DFT results

Crystal, Space group, Method, Total spin moment per formula unit [μB]
Co₃Ni₂Pt, C2/m, DFT (r2SCAN), 7.49